DFT results

c-boron nitride, uniaxial strain ε = -1.5% along [111] by CHGNet 0.3.0 (machine-learned potential) => elastic strain energy 2.451 meV/atom, σ_uniaxial (tensile > 0) -9.376 GPa